Calculated properties

Within r²SCAN, CrHf6Te2 (space group P-62m, hexagonal) is found to have an electron occupation of the 5p subshell per tellurium atom of 4.1 and an occupied Te 5p band centre relative to E_F of -5.48 eV.

RuAgTeO6 (space group P-31c, trigonal) was studied in r²SCAN, where its electron occupation of the 4d subshell per silver atom equals 9.8, its VBM-referenced center of mass of the occupied Ag 4d partial DOS equals -1.56 eV, its electron occupation of the 4d subshell per ruthenium atom equals 5.6, its VBM-referenced center of mass of the occupied Ru 4d partial DOS equals -4.49 eV, its electron occupation of the 5s subshell per tellurium atom equals 0.8 and its VBM-referenced center of mass of the occupied Te 5s partial DOS equals -10.55 eV.

Sn2MnCuSe5 (space group Cmc21, orthorhombic) was studied in r²SCAN, where its electron occupation of the 3d subshell per copper atom equals 9.6, its occupied Cu 3d band centre relative to E_F equals -2.35 eV, its electron occupation of the 3d subshell per manganese atom equals 5.3, its occupied Mn 3d band centre relative to E_F equals -3.38 eV, its electron occupation of the 5s subshell per tin atom equals 1.7 and its occupied Sn 5s band centre relative to E_F equals -6.25 eV.

Dy(IO3)3·2H2O (space group P-1, triclinic) was studied in r²SCAN+rVV10, where its electron occupation of the 2p subshell per oxygen atom equals 4.9 and its VBM-referenced center of mass of the occupied O 2p partial DOS equals -2.37 eV.

Within r²SCAN, Sr3Pt4Ga4 (space group Immm) is found to have an electron occupation of the 5d subshell per platinum atom of 9.2, an occupied Pt 5d band centre relative to E_F of -3.32 eV, an electron occupation of the 4s subshell per gallium atom of 1.4, an occupied Ga 4s band centre relative to E_F of -6.51 eV, an electron occupation of the 4p subshell per gallium atom of 2.3 and an occupied Ga 4p band centre relative to E_F of -2.97 eV.

PuK4O4 (space group P-1, triclinic) was studied in r²SCAN+rVV10, where its electron occupation of the 2p subshell per oxygen atom equals 4.8 and its VBM-referenced center of mass of the occupied O 2p partial DOS equals -3.87 eV.

PtMgSbO6 (space group P-31c, trigonal) was studied in r²SCAN, where its electron occupation of the 5d subshell per platinum atom equals 7.4, its occupied Pt 5d band centre relative to E_F equals -4.22 eV, its electron occupation of the 5s subshell per antimony atom equals 0.7, its occupied Sb 5s band centre relative to E_F equals -8.15 eV, its electron occupation of the 5p subshell per antimony atom equals 1.0 and its occupied Sb 5p band centre relative to E_F equals -5.20 eV.

Ga4Ni4Y3 (space group Immm, orthorhombic) was studied in r²SCAN, where its electron occupation of the 4d subshell per yttrium atom equals 2.0, its occupied Y 4d band centre relative to E_F equals -2.43 eV, its electron occupation of the 3d subshell per nickel atom equals 8.9, its occupied Ni 3d band centre relative to E_F equals -1.89 eV, its electron occupation of the 4s subshell per gallium atom equals 1.2 and its occupied Ga 4s band centre relative to E_F equals -6.85 eV.

Within r²SCAN, RuEu2H6 (space group Fm-3m, cubic) is found to have an electron occupation of the 1s subshell per hydrogen atom of 1.1 and a VBM-referenced center of mass of the occupied H 1s partial DOS of -5.31 eV.

NpRb12O7 (space group R-3, rhombohedral) was studied in r²SCAN+rVV10, where its electron occupation of the 2p subshell per oxygen atom equals 5.0 and its occupied O 2p band centre relative to E_F equals -2.85 eV.

Within r²SCAN, Au4Sn2Sb (space group P21/m) is found to have an electron occupation of the 5d subshell per gold atom of 9.7, an occupied Au 5d band centre relative to E_F of -4.77 eV, an electron occupation of the 5s subshell per tin atom of 1.7, an occupied Sn 5s band centre relative to E_F of -6.98 eV, an electron occupation of the 5p subshell per tin atom of 2.6 and an occupied Sn 5p band centre relative to E_F of -3.66 eV.

AmLiRbO3 (space group Cmcm, orthorhombic) was studied in r²SCAN, where its electron occupation of the 4p subshell per rubidium atom equals 5.9, its occupied Rb 4p band centre relative to E_F equals -11.38 eV, its electron occupation of the 6d subshell per americium atom equals 1.4, its occupied Am 6d band centre relative to E_F equals -4.08 eV, its electron occupation of the 5f subshell per americium atom equals 6.0 and its occupied Am 5f band centre relative to E_F equals -1.55 eV.

Within r²SCAN, PuAg2LaO2Se2 (space group P4mm, tetragonal) is found to have an electron occupation of the 4p subshell per selenium atom of 4.8 and a VBM-referenced center of mass of the occupied Se 4p partial DOS of -3.35 eV.

Ga10CoLa3 (space group Pmmm, orthorhombic) was studied in r²SCAN, where its electron occupation of the 5d subshell per lanthanum atom equals 2.1, its occupied La 5d band centre relative to E_F equals -2.12 eV, its electron occupation of the 4f subshell per lanthanum atom equals 0.1, its occupied La 4f band centre relative to E_F equals -1.49 eV, its electron occupation of the 3d subshell per cobalt atom equals 8.0 and its occupied Co 3d band centre relative to E_F equals -1.18 eV.

TaAsO4 (space group Pnna, orthorhombic) was studied in r²SCAN, where its electron occupation of the 5d subshell per tantalum atom equals 2.3, its VBM-referenced center of mass of the occupied Ta 5d partial DOS equals -3.89 eV, its electron occupation of the 4s subshell per arsenic atom equals 1.5, its VBM-referenced center of mass of the occupied As 4s partial DOS equals -7.33 eV, its electron occupation of the 4p subshell per arsenic atom equals 1.6 and its VBM-referenced center of mass of the occupied As 4p partial DOS equals -4.25 eV.

Within r²SCAN, Sc4PdCu2Ag (space group R-3m) is found to have an electron occupation of the 4d subshell per silver atom of 9.7 and an occupied Ag 4d band centre relative to E_F of -5.58 eV.

Within r²SCAN, ZnIrTa (space group Cmcm, orthorhombic) is found to have an electron occupation of the 5d subshell per tantalum atom of 4.1, an occupied Ta 5d band centre relative to E_F of -3.25 eV, an electron occupation of the 5d subshell per iridium atom of 8.0, an occupied Ir 5d band centre relative to E_F of -3.82 eV, an electron occupation of the 3d subshell per zinc atom of 9.9 and an occupied Zn 3d band centre relative to E_F of -7.82 eV.

Sc2Fe9Ga8 (space group R-3m) was studied in r²SCAN, where its electron occupation of the 4p subshell per gallium atom equals 2.4 and its occupied Ga 4p band centre relative to E_F equals -3.36 eV.

Within r²SCAN, Cs(NH3)NH2 (space group Pnma) is found to have an electron occupation of the 5p subshell per cesium atom of 6.0, a VBM-referenced center of mass of the occupied Cs 5p partial DOS of -8.16 eV, an electron occupation of the 2p subshell per nitrogen atom of 4.4, a VBM-referenced center of mass of the occupied N 2p partial DOS of -3.74 eV, an electron occupation of the 1s subshell per hydrogen atom of 0.5 and a VBM-referenced center of mass of the occupied H 1s partial DOS of -6.52 eV.

MoTaTi2 (space group Immm, orthorhombic) was studied in r²SCAN, where its electron occupation of the 3d subshell per titanium atom equals 2.9, its occupied Ti 3d band centre relative to E_F equals -1.35 eV, its electron occupation of the 5d subshell per tantalum atom equals 4.0, its occupied Ta 5d band centre relative to E_F equals -1.82 eV, its electron occupation of the 4d subshell per molybdenum atom equals 5.5 and its occupied Mo 4d band centre relative to E_F equals -1.86 eV.

Within r²SCAN, Nb5V2Mo4 (space group C2/m) is found to have an electron occupation of the 4d subshell per niobium atom of 4.3, an occupied Nb 4d band centre relative to E_F of -1.91 eV, an electron occupation of the 3d subshell per vanadium atom of 3.8, an occupied V 3d band centre relative to E_F of -1.38 eV, an electron occupation of the 4d subshell per molybdenum atom of 5.3 and an occupied Mo 4d band centre relative to E_F of -2.15 eV.

Within r²SCAN, CuBaTe2O7 (space group Ama2, orthorhombic) is found to have an electron occupation of the 5p subshell per barium atom of 5.9, a VBM-referenced center of mass of the occupied Ba 5p partial DOS of -10.81 eV, an electron occupation of the 3d subshell per copper atom of 9.2, a VBM-referenced center of mass of the occupied Cu 3d partial DOS of -1.89 eV, an electron occupation of the 5s subshell per tellurium atom of 1.0 and a VBM-referenced center of mass of the occupied Te 5s partial DOS of -9.44 eV.

Within r²SCAN, AuAg2Te3 (space group Immm, orthorhombic) is found to have an electron occupation of the 5p subshell per tellurium atom of 4.5 and an occupied Te 5p band centre relative to E_F of -3.04 eV.

RbPbAsCl6 (space group P312) was studied in r²SCAN+rVV10, where its electron occupation of the 4p subshell per rubidium atom equals 6.0, its VBM-referenced center of mass of the occupied Rb 4p partial DOS equals -9.05 eV, its electron occupation of the 6s subshell per lead atom equals 2.0, its VBM-referenced center of mass of the occupied Pb 6s partial DOS equals -5.80 eV, its electron occupation of the 6p subshell per lead atom equals 1.2 and its electron occupation of the 4s subshell per arsenic atom equals 2.0.

Within r²SCAN, VIrPdO6 (space group P-31c, trigonal) is found to have an electron occupation of the 2p subshell per oxygen atom of 4.8 and a VBM-referenced center of mass of the occupied O 2p partial DOS of -4.52 eV.

C9H19ClN2O2S2Si (space group Pc, monoclinic) was studied in r²SCAN+rVV10, where its electron occupation of the 3p subshell per chlorine atom equals 5.7 and its VBM-referenced center of mass of the occupied Cl 3p partial DOS equals -0.47 eV.

Ga2Au7Sr2 (space group C2/m, monoclinic) was studied in r²SCAN, where its electron occupation of the 5d subshell per gold atom equals 9.7, its occupied Au 5d band centre relative to E_F equals -4.70 eV, its electron occupation of the 4s subshell per gallium atom equals 1.5, its occupied Ga 4s band centre relative to E_F equals -6.63 eV, its electron occupation of the 4p subshell per gallium atom equals 2.6 and its occupied Ga 4p band centre relative to E_F equals -3.48 eV.

Within r²SCAN+U, U2CmO6 (space group Cc) is found to have a Cm 5f PDOS per atom integrated over occupied states of 7.1, an occupied Cm 5f band center relative to the VBM of -2.25 eV, an electron occupation of the 2p subshell per oxygen atom of 4.7 and a VBM-referenced center of mass of the occupied O 2p partial DOS of -4.31 eV.

Within r²SCAN+U, NpY3Rb3O8 (space group R-3m, rhombohedral) is found to have an electron occupation of the 5f subshell per neptunium atom of 3.8, a VBM-referenced center of mass of the occupied Np 5f partial DOS of -0.97 eV, an electron occupation of the 2p subshell per oxygen atom of 5.0 and a VBM-referenced center of mass of the occupied O 2p partial DOS of -3.05 eV.

NaKRb2Br4 (space group P2/m, monoclinic) was studied in r²SCAN+rVV10, where its electron occupation of the 4p subshell per rubidium atom equals 6.0, its VBM-referenced center of mass of the occupied Rb 4p partial DOS equals -8.83 eV, its electron occupation of the 3p subshell per potassium atom equals 6.0, its VBM-referenced center of mass of the occupied K 3p partial DOS equals -11.29 eV, its electron occupation of the 4p subshell per bromine atom equals 5.8 and its VBM-referenced center of mass of the occupied Br 4p partial DOS equals -0.52 eV.

Within r²SCAN, Sn2CuPdMg2Li2 (space group P-4m2, tetragonal) is found to have an electron occupation of the 5p subshell per tin atom of 3.9 and an occupied Sn 5p band centre relative to E_F of -3.01 eV.

Within r²SCAN+rVV10, InBa11As9 (space group Iba2, orthorhombic) is found to have an electron occupation of the 5p subshell per barium atom of 6.0, a VBM-referenced center of mass of the occupied Ba 5p partial DOS of -13.41 eV, an electron occupation of the 5s subshell per indium atom of 1.2, a VBM-referenced center of mass of the occupied In 5s partial DOS of -5.72 eV, an electron occupation of the 5p subshell per indium atom of 2.0 and an electron occupation of the 4s subshell per arsenic atom of 1.8.